MACE-MPA-0 (machine-learned potential) run on LaBi2O4Br (P4/mmm) finished: unit cell volume = 152.2 Å³, number of atoms in the cell = 8, volume per atom = 19.02 Å³
DFT-r2SCAN run on Ag2H6N2IBr (Pm) finished: unit cell volume (Z = 1) = 183.8 Å³
DFT-PBEsol run on SrRhBi (P21/m) finished: unit cell volume (6 atoms) = 173.7 Å³
rMS-RPBEl run on AlBiO3 (R-3c) finished: unit cell volume (hexagonal axes) = 330.2 Å³, number of atoms in the cell = 30, volume per atom = 11.01 Å³
DFT-HSE06 run on ZrNbCGa (P-3m1) finished: unit cell volume = 124.4 Å³, number of formula units Z = 2
DFT-PBEsol run on InPd2 (Pnma) finished: unit cell volume = 193.9 Å³, number of atoms in the cell = 12
PET-MAD-S 1.6 (machine-learned potential) run on Sc2MgSe2Te2 (C2) finished: unit cell volume = 464.6 Å³, number of atoms in the cell = 14
DFT (LDA) run on AlGa4P5 (R3m) finished: unit cell volume (hexagonal axes) = 592.2 Å³, number of formula units Z = 3
TM run on copper(II) sulphide (CuS) (F-43m) finished: unit cell volume = 136.4 Å³, number of formula units Z = 4, volume per atom = 17.05 Å³
HSE06+D3(BJ) run on CdCa2I5Br (Cm) finished: unit cell volume = 645.5 Å³, number of atoms in the cell = 18
r²SCAN+U run on FeScIrO6 (P-31c) finished: unit cell volume = 195.3 Å³, number of atoms in the cell = 18
DFT-r2SCAN run on Sr2ZnP2 (Pmmn) finished: unit cell volume = 252.7 Å³, number of atoms in the cell = 10
DFT-PBE run on Nb3Ru6Co2Ni (Pmm2) finished: unit cell volume = 166.8 Å³, number of formula units Z = 1
DFT-PBE run on TiTaSi2 (P2_1/m) finished: unit cell volume (Z = 2) = 121.0 Å³, volume per atom = 15.13 Å³
DFT-PBE run on AuPt2Hf2 (P4/mbm) finished: unit cell volume = 188.6 Å³, number of atoms in the cell = 10, volume per atom = 18.86 Å³
r²SCAN+U run on V2Y2Si3O12 (I4_1/acd) finished: unit cell volume (Z = 8) = 1724 Å³
DFT-PBE run on MgZnInAl3O8 (Cm) finished: unit cell volume = 301.3 Å³, number of atoms in the cell = 28, volume per atom = 10.76 Å³
r²SCAN+rVV10 run on BeNi2BaGe (Pnma) finished: unit cell volume = 385.2 Å³, number of formula units Z = 4
DFT-r2SCAN run on orthorhombic calcium titanium trioxide finished: unit cell volume = 224.3 Å³, number of atoms in the cell = 20, volume per atom = 11.21 Å³
MACE-MPA-0 (machine-learned potential) run on gallium orthoniobate (GaNbO4) (P-4m2) finished: unit cell volume (6 atoms) = 64.11 Å³, volume per atom = 10.68 Å³
DFT-PBE run on Zr3HfO8 (C2/m) finished: unit cell volume = 266.3 Å³, number of atoms in the cell = 24, volume per atom = 11.10 Å³
MACE-MPA-0 (machine-learned potential) run on MgGeZn2O4 (I-42m) finished: unit cell volume = 214.6 Å³, number of atoms in the cell = 16, volume per atom = 13.41 Å³
BEEF-vdW run on BaSrZnSeO6 (F-43m) finished: unit cell volume (40 atoms) = 511.8 Å³
PBE+D3(BJ) run on Ga4TeSe2S (P3m1) finished: unit cell volume = 200.7 Å³, number of atoms in the cell = 8